* YZrB4 in P6/mmm: DFT-r2SCAN minimum optical phonon frequency ω_min at the Γ point (imaginary modes negative) 192.8 cm⁻¹, directionally averaged linear coefficient of thermal expansion (CTE) at 300 K 5.514 ×10⁻⁶ K⁻¹, linear thermal expansion coefficient perpendicular to the c axis at 300 K 4.944 ×10⁻⁶ K⁻¹, c-axis coefficient of thermal expansion (CTE) at 300 K 6.654 ×10⁻⁶ K⁻¹, Gruneisen gamma at 300 K 1.312, molar heat capacity at constant pressure and 300 K 102.96 J/(mol K)
* Pt3Ge2 in Cmcm: DFT-r2SCAN E_hull 10 meV atom⁻¹, E_coh 5.40 eV per atom, density of states at the Fermi energy 0.36 per eV per atom, band-structure Sommerfeld coefficient γ_band 4.20 mJ/(mol K²), density ρ 14.99 g/cm³, ΔE_f with SOC -0.396 eV per atom
* VCr3B8 in P6/mmm: PBEsol+DMFT electronic specific-heat coefficient γ 56.27 mJ/(mol K²)
* LaMgRu2Ge2 in P4mm: DFT-r2SCAN E_hull 47 meV atom⁻¹, E_coh 4.91 eV per atom, density of states at the Fermi energy 0.38 per eV per atom, band-structure Sommerfeld coefficient γ_band 5.34 mJ/(mol K²), density ρ 7.08 g/cm³
* CuSc6S4 in Cmcm: DFT-r2SCAN E_hull 0.0 meV atom⁻¹, E_coh 5.23 eV per atom, density of states at the Fermi energy 0.52 per eV per atom, band-structure Sommerfeld coefficient γ_band 13.4 mJ/(mol K²), density ρ 3.75 g/cm³
* K5V3Cl12 in P-62m: r2SCAN+U+rVV10 E_hull 15 meV atom⁻¹, density of states at the Fermi energy 0.36 per eV per atom, band-structure Sommerfeld coefficient γ_band 17.2 mJ/(mol K²), density ρ 2.53 g/cm³
* amorphous 53HfO2·47TiO2: r2SCAN+rVV10 (remark: a learned potential made the glass) vibrational entropy at 300 K 2.24 k_B per atom, zero-point vibrational energy (ZPVE) 71.5 meV atom⁻¹
* a-Si71B5H24 (ρ = 1.995 g/cm³): r2SCAN+rVV10 (remark: a learned potential made the glass; the alloy has partly unmixed) vibrational entropy at 300 K 2.04 k_B per atom, zero-point vibrational energy (ZPVE) 97.5 meV atom⁻¹